DFT results

r²SCAN run on MoBe12(100) surface [I4/mmm] finished: surface energy per unit area = 2.5 J/m²
r²SCAN run on ZrSi(100) surface [Fm-3m] finished: surface energy per unit area = 1.1 J/m²
r²SCAN run on Nb5Te4 [I4/m], (120) surface (remark: perhaps lowered by a distortion) finished: surface energy per unit area = 0.4 J/m²
r2SCAN+rVV10 run on Hg2SnGeAs4(114) surface [I-4] (remark: perhaps lowered by a distortion) finished: surface energy per unit area = 0.7 J/m²
r²SCAN run on Sc3Zr2N4(30-1) surface [C2/m] finished: surface energy per unit area = 1.5 J/m²
r2SCAN+rVV10 run on ScAsS(110) surface [P4/nmm] finished: surface energy per unit area = 0.8 J/m²
r2SCAN+rVV10 run on Ir2Si3Te3(2-1-13) surface [R-3] finished: surface energy per unit area = 1.3 J/m²
r2SCAN+rVV10 run on (CS2)(S12) [R-3m], (11-20) surface finished: surface energy per unit area = 0.1 J/m²
r²SCAN run on Sc5Si4(110) surface [P41212] finished: surface energy per unit area = 1.4 J/m²
DFT-LDA run on Zr2TaRh(110) surface [P4/mmm], film thickness 9.3 Å (remark: doubtful: it includes the strain energy of another functional's geometry) finished: surface energy per unit area = 2.1 J/m²
r²SCAN run on BaNi9(0001) surface [P-3] finished: surface energy per unit area = 0.3 J/m²
r2SCAN+rVV10 run on NbIBr3 [Immm], (121) surface finished: surface energy per unit area = 0.2 J/m²
r2SCAN+rVV10 run on LiBiMgO4(112) surface [P4122] finished: surface energy per unit area = 1.2 J/m²
r²SCAN run on Ti3P-type Nb3Si(110) surface [P42/n] finished: surface energy per unit area = 2.2 J/m²
r²SCAN run on MnFe8(02-21) surface [R-3] finished: surface energy per unit area = 2.4 J/m²
r²SCAN run on ternary skutterudite Rh2Ge3Se3(01-12) surface [R-3], top layer half a layer of Rh4Ge2Se2, then 2 Se finished: surface energy per unit area = 1.1 J/m²
r²SCAN run on spinel ZnGa2O4 [Fd-3m], (100) surface finished: surface energy per unit area = 1.4 J/m²
r²SCAN run on Mg2Ru3O8(31-1) surface [C2/m] (remark: may be polar) finished: surface energy per unit area = 1.2 J/m²
r²SCAN run on ErCu4Au(100) surface [F-43m], top layer half a layer of Au, then 2 Cu finished: surface energy per unit area = 1.6 J/m²
r2SCAN+rVV10 run on InSb3Se6 [P21/m], (30-1) surface (remark: perhaps lowered by a distortion) finished: surface energy per unit area = 0.2 J/m²
r²SCAN run on Mn2Co3Ge(01-15) surface [R-3m] finished: surface energy per unit area = 1.9 J/m²
r²SCAN run on Sc4ZrN5(001) surface [Immm], top layer half a layer of ZrN, then ScN finished: surface energy per unit area = 2.2 J/m²
r2SCAN+rVV10 run on NdCuTe2(001) surface [P21/c] finished: surface energy per unit area = 0.6 J/m²
r2SCAN+rVV10 run on tausonite (SrTiO3), (110) surface plane finished: surface energy per unit area = 1.5 J/m²